First-principles data

According to r2SCAN, Ba2Pd2In3 (space group C2/m, monoclinic) has a modulus of elasticity in shear of 19.7 GPa, a Young's modulus of 52.2 GPa, a ν of 0.33, a D_calc of 7.16 g/cm^3, a bulk modulus (K) of 48.5 GPa and a universal anisotropy of 1.2.
At the r2SCAN+rVV10 level, Cs3Te22 (space group I4/m, tetragonal) shows an average volume of cesium atoms by Bader partitioning of 38.2 Å3 and an average volume of tellurium atoms by Bader partitioning of 37.3 Å3.
According to r2SCAN, CaIrAl (space group Pbcm) has an absorption cross section per unit volume of a small sphere in water from 400 to 700 nm of 18 μm²/μm³ and an absorption cross section per unit volume of a small sphere in water from 700 to 1350 nm of 5.5 μm²/μm³.
According to r2SCAN, NbWMo (space group P3m1, trigonal) has a niobium 4d density of states at the Fermi energy per eV per niobium atom of 0.40, a tungsten 5d density of states at the Fermi energy per eV per tungsten atom of 0.33 and a molybdenum 4d density of states at the Fermi energy per eV per molybdenum atom of 0.34.
At the WC level, GaN (space group P42/mnm, tetragonal) (remark: doubtful: it includes the strain energy of another functional's geometry) shows a total energy per atom referenced to the wurtzite (B4) structure of 58.03 meV atom⁻¹.
At the r2SCAN level, Sr2Pd5Sb2 (space group P4/mmm, tetragonal) shows a bare plasma frequency ωpl of 4.69 eV, an rms band velocity at the Fermi level of 6.78 ×10⁵ m/s, a bulk resistivity × electron mean free path of 16.4 ×10⁻¹⁶ Ω m², an ωp,min of 4.53 eV, a highest plasma frequency ωp in any direction of 5.00 eV and a ρλ along the most favorable axis of 15.3 ×10⁻¹⁶ Ω m².
According to TM, ZrPt2Se6 (space group C2/m, monoclinic) (+2.4% equibiaxial strain in (001)) has an electron effective mass m* of 0.73 mₑ.
According to r2SCAN+rVV10, HgInSeI (space group P3m1, trigonal) has an average volume of mercury atoms by Bader partitioning of 30.9 Å3, an average volume of indium atoms by Bader partitioning of 23.0 Å3, an average volume of selenium atoms by Bader partitioning of 35.4 Å3 and an average volume of iodine atoms by Bader partitioning of 41.0 Å3.